Br1 Cd1 H1 O1 in Pnma; r2SCAN; magnetic moment: 0.00 μB per formula unit
BaCu2O4 in P4/mnc; r2SCAN; net magnetic moment: 0.00 μB/formula unit
CoRh2Zn in P4/mmm; r2SCAN; total magnetic moment per formula unit: 3.71 μB
Al1 B1 Ni1 Y1 in Cmcm; r2SCAN; magnetic moment per formula unit: 0.00 μB
Cs2WO4 in Pnma; r2SCAN+rVV10; magnetic moment: 0.00 μB/formula unit
Au1 V1 in P4/nmm; HISS (remark: doubtful: the cell isn't fully relaxed; other calculations of this phase find no net moment); net moment: 2.65 μB/formula unit
Al1 Ni2 Se4 in R-3m; r2SCAN+rVV10; total spin moment: 0.00 μB per formula unit
L10 PdNi; r2SCAN; total spin moment: 1.21 μB per formula unit